When the (110) face of Al20V2La (Fd-3m, #227) (terminated by 5 Al, with 2 Al beneath) is calculated with DFT-r2SCAN, the E_vac − E_F is 4.12 eV.